Computed values

| compound | space group | system | theory | remark | result |
|---|---|---|---|---|---|
| Cd2SSe | R-3m | +4.5% shear strain between [1-100] and [11-20] | PBEsol+D3 | - | strain energy per atom 4.854 meV atom⁻¹; σ_shear 1.739 GPa |
| Al1 Ni1 Ru2 | Fm-3m | ε_biax = +0.5% in the (001) plane | PET-OMat-S (machine-learned potential) | - | strain energy per atom 0.304 meV atom⁻¹; mean in-plane normal stress in the tension-positive convention 0.738 GPa |
| Al1 P1 Si1 | R3m | under biaxial strain of +2.25% in the (11-20) plane, other dimensions fixed | PET-MAD-S 1.6 (machine-learned potential) | - | strain energy per atom 12.59 meV atom⁻¹; mean in-plane normal stress in the tension-positive convention 4.168 GPa |
| rhombohedral Al4C3 | R-3m | +2.25% shear strain between [1-100] and [0001] | mBEEF | - | strain energy per atom 2.143 meV atom⁻¹; σ_shear 2.696 GPa |
| rock-salt MgSe | Fm-3m | -1.5% uniaxial strain along [111] | PET-MAD-S 1.6 (machine-learned potential) | - | strain energy per atom 1.756 meV atom⁻¹; longitudinal stress in uniaxial tension (+) or compression (−) -1.805 GPa |
| cubic barium disilicide | - | ε_biax = +2% in the (111) plane | SG4 | - | strain energy per atom 7.867 meV atom⁻¹; mean in-plane normal stress in the tension-positive convention 2.535 GPa |
| CsK2ScP2O8 | P-3m1 | +2.4% uniaxial strain along [11-20] | r²SCAN | - | strain energy per atom 3.483 meV atom⁻¹; longitudinal stress in uniaxial tension (+) or compression (−) 3.165 GPa |
| Ag1 Cl1 K2 | Cmcm | strained +4.5% in shear between [001] and [100] | PBEsol | - | strain energy per atom 2.361 meV atom⁻¹; σ_shear 0.509 GPa |
| In6As5N | P31m | +1% biaxial strain in the (10-10) plane | r²SCAN | - | strain energy per atom 1.856 meV atom⁻¹; mean in-plane normal stress in the tension-positive convention 1.184 GPa |
| Rh3ReAs4 | Pm | +2% biaxial strain in the (001) plane, other dimensions held | PET-OMAD-S (machine-learned potential) | - | strain energy per atom 14.81 meV atom⁻¹; mean in-plane normal stress in the tension-positive convention 7.367 GPa |
| Be1 Hg3 S3 Te1 | R3m | ε_[1-100] = -2.4%, uniaxial | r²SCAN | - | strain energy per atom 2.102 meV atom⁻¹; longitudinal stress in uniaxial tension (+) or compression (−) -1.104 GPa |
| α-tin monosulfide | - | ε_[001] = -1%, uniaxial | PBEsol | doubtful: it relaxed to a cell whose proportions differ from the given one's by over 8% | strain energy per atom 0.191 meV atom⁻¹; longitudinal stress in uniaxial tension (+) or compression (−) -0.271 GPa |